DFT (r2SCAN) predicts that GeS3Sc2 (space group P-3m1) has a magnetic moment per formula unit of 0.00 μB.

DFT (r2SCAN) gives Fe3Si (space group Pm-3n) a magnetic moment per formula unit of 7.61 μB.

r2SCAN+rVV10 gives Rb15Ga(BF4)Br9Cl6 (space group R3m) a magnetic moment per formula unit of 0.00 μB.

DFT (r2SCAN) predicts that F2NNb (space group I4cm) has a magnetic moment per formula unit of 0.00 μB.

DFT (r2SCAN) predicts that MnAlSi2 (space group Cmc21) has a magnetic moment per formula unit of 0.00 μB.

DFT (r2SCAN) predicts that GeLi3Mg5Sb3 (space group R3m) has a magnetic moment per formula unit of 0.00 μB.

DFT (r2SCAN) gives CuO6Pa2 (space group P21/c) (remark: the magnetic order is undecided) a magnetic moment per formula unit of 1.00 μB.

r2SCAN+rVV10 predicts that AgSn3Ti5 (space group P63/mcm) (remark: the magnetic order is undecided) has a magnetic moment per formula unit of 2.14 μB.

r2SCAN+rVV10 gives Li2PaSe6Y2 (space group C2/m) a magnetic moment per formula unit of 1.00 μB.

DFT (r2SCAN) predicts that C49 hafnium digermanide has a magnetic moment per formula unit of 0.00 μB.

DFT (r2SCAN) gives titanium(III) oxyfluoride (space group P41212) a magnetic moment per formula unit of 1.00 μB.

r2SCAN+rVV10 gives C18H12N2NiS2 (space group P21/c) a magnetic moment per formula unit of 2.00 μB.

r2SCAN+rVV10 predicts that AsClNaZr (space group P4/mmm) has a magnetic moment per formula unit of 0.00 μB.

DFT (r2SCAN) gives Ba3CdO20Pd4Tb8 (space group I4) (remark: 4f moments left out) a magnetic moment per formula unit of 0.00 μB.

revTPSS predicts that AsO4V (space group Cmcm) (remark: other calculations of this phase find no net moment) has a magnetic moment per formula unit of 2.00 μB.

DFT (LDA) gives Au2Co5FeN2 (space group I4/mmm) (remark: another spin order may be lower) a magnetic moment per formula unit of 9.21 μB.

DFT (r2SCAN) predicts that CrW4 (space group I4/mmm) has a magnetic moment per formula unit of 0.00 μB.

DFT (PBEsol) gives AgAl5Co (space group Cm) (remark: another spin order may be lower) a magnetic moment per formula unit of 0.53 μB.

DD-r2SCANH predicts that LiCrO2 (space group Cmcm) has a magnetic moment per formula unit of 0.00 μB.

DFT (PBEsol) predicts that Bi2ThHfO7 (space group Cmcm) has a magnetic moment per formula unit of 0.00 μB.

OFR2 predicts that Fe3Sn (space group Pm-3m) has a magnetic moment per formula unit of 7.07 μB.

DFT (r2SCAN) gives Ti3Ru3PtAu (space group P2/m) a magnetic moment per formula unit of 0.00 μB.

DFT (r2SCAN) gives TlLa2VMo2O12 (space group P-1) a magnetic moment per formula unit of 0.00 μB.

DFT (r2SCAN) gives GaZr (space group I41/amd) a magnetic moment per formula unit of 0.00 μB.